compound, symmetry, system, theory, remark, result, measured
H₂Cd₂O₃, P3̄m1, "sheet, 2 layers", rVV10, -, cleavage energy 0.50 J/m2, -
calcium platinum phosphide CaPtP, P6₃/mmc, -, SevenNet-l3i5 (machine-learned potential), -, formation energy -1.12 eV/atom, -
orthorhombic Ti₃Bi₄O₁₂, Aea2, -, "r2SCAN with independent particles and HSE06's gap, at 589 nm", -, "birefringence at 589 nm, if that lies below the direct gap 0.074; refractive index at 589 nm, if that lies below the direct gap 2.47", -
alpha-Bi, -, -1.6% biaxial strain in the (11-20) plane, HSE12, without LO-TO splitting, highest zone-center phonon 121 cm-1, "unstrained Bi (A7, R-3m): highest zone-centre phonon = 2.9 THz (A1g mode, pump-probe coherent phonon)"
ZrCu₂Zn intermetallic, P6₃/mmc, -, DFT (r2SCAN), -, mean interband ε2 from 800 to 2500 nm 26, -
erbium copper tin sulfide Er₃CuSnS₇, P6₃, "(101̄0) surface plane, outermost layer half a layer of Cu, subsurface S, from the bulk band edges", DFT (r2SCAN), 4f levels left out, surface electron affinity 4.25 eV, -
ThCr2B6, Immm, -, DFT (r2SCAN), -, unscreened plasma energy of free electrons 3.45 eV; least unscreened plasma energy over polarisations 3.04 eV; lowest plasmon 10.47 eV; plasmonic quality −ε1/ε2 at 633 nm 0.13; sunlight absorbed by an opaque piece 41 %; daylight through a 10 nm film 26 %, -
Au₈Zn₃In₂ intermetallic, Cmmm, -, DFT (r2SCAN), -, permittivity at 633 nm (ε1) -16; permittivity at 633 nm (ε2) 11, -
tantalum molybdenum nitride TaMoN₂, P6₃/mmc, (202̄1) surface plane, DFT (r2SCAN), -, surface energy 2.55 J/m2, -
orthorhombic BaPd(010)/cubic CdSe(110) interface, -, -, r2SCAN+rVV10 with HSE06 band edges, this method failed a lab check: a barrier's change between two metals on one substrate, electron barrier -0.0318 eV; hole barrier 1.42 eV, -
scandium silicide ScSi, Pnma, (010) surface plane, DFT (r2SCAN), -, work function 3.84 eV, -
amorphous Ga₀.₂₇Ge₀.₀₈Sb₀.₁Te₀.₅₅, -, -, r2SCAN with HSE06's shift, a learned potential made the glass, refractive index at 1550 nm 3.998, -
Sc₅Rh₂In₄ intermetallic, Pbam, "neutral v_{In}, site 4h at 0.2 0.57 0.5, In-rich", DFT (r2SCAN), -, unrelaxed formation energy 2.45 eV, -
lithium aluminum antimonide Li₃AlSb₂, Ibam, -, r2SCAN shifted to the HSE06 gap, -, calculated onset above band gap 1.16 eV; onset of direct absorption at 10 per μm 2.29 eV; direct absorption at 589 nm 2.9 per μm; efficiency of an ideal solar cell 0.5 μm thick by direct absorption 5.4 %, -
Mo₂WTe₂Se₄, P3m1, -, r2SCAN+SOC, "The undoped crystal's own electrons and holes change the coefficient by 10 μV/K or more up to 10¹⁹ per cm³ at 600 K and up to 10²⁰ at 900 K, and the second set's often at heavier doping and lower temperature too. Those values, of which some even have their sign reversed, hang on the gap, and on giving electrons and holes the same relaxation time. r2SCAN usually makes a gap too narrow. HSE06 gives these bands a gap of 0.69 eV", undoped Seebeck coefficient with scattering by density of states (300 K) -670 μV/K; undoped Seebeck coefficient with scattering by density of states (600 K) -409 μV/K; undoped Seebeck coefficient with scattering by density of states (900 K) -289 μV/K, -
Ba3Nb6Si4O26, P-62m, "(0001) surface, ending in 6 O over 3 Nb, from the bulk band edges", DFT (r2SCAN), -, surface ionization energy 8.38 eV, -
Mn2Fe4GeGa, Amm2, -, HSEsol, -, magnetic moment 2.13 μB/atom, -
zinc beryllium rhodium sulfide Zn₇Be₈RhS₁₆, P1, -, DFT (r2SCAN), -, density 3.48 g/cm³; energy above competing phases 107 meV/atom; cohesive energy 3.88 eV/atom, -
silver ruthenium oxide AgRuO₃, R3̄, -, hybrid DFT (HSE06), -, calculated least direct gap 1.61 eV, -
ordered Mg₀.₂₅Cd₀.₇₅Te, P4̄3m, "F_{Te}, in the growth that favours it most", r2SCAN+rVV10 with HSE06 band edges, -, formation energy with Fermi level at valence band top (charge +1) 1.19 eV; formation energy with Fermi level at valence band top (charge 0) 2.93 eV; formation energy with Fermi level at valence band top (charge -1) 3.89 eV; formation energy with Fermi level at valence band top (charge -2) 6.49 eV, -
PbSnO₃/SrSn₀.₂₅Zr₀.₇₅O₃ interface on a (001) PbSnO₃ substrate, -, -, a dielectric-dependent hybrid+SOC, -, hole barrier from the first layer into the second 1.121 eV; calculated first layer's gap 3.003 eV; calculated second layer's gap 6.299 eV, -
ceria (CeO₂), Fm3̄m, v_{O}–Sc_{Ce} center, hybrid DFT (HSE06), a lower state of Sc_Ce–v_O(0) may be missing, transition level above valence band (+1/0) 2.89 eV; transition level below conduction band (+1/0) 0.63 eV, -
rubidium cobalt iodide Rb₂CoI₄, P2₁/m, -, r2SCAN+U+rVV10, -, electron mass (at 15° from c) 14 m_e; electron mass (along b) 48 m_e, -
Sr3MgO, Pm-3m, -, r2SCAN+rVV10, -, interband ε2 (0.5 eV) 37; interband ε2 (0.75 eV) 15; interband ε2 (1 eV) 7.8; interband ε2 (1.25 eV) 6.9; interband ε2 (1.5 eV) 6.5; interband ε2 (2 eV) 7.6, -